First-principles data

With r²SCAN, we obtain for SCBO in I4̄2m (temperature: 300 K) a frequency below which heat is carried in 100 nm grains (50%) of 126 cm-1 and a frequency below which heat is carried in 100 nm grains (90%) of 412 cm-1.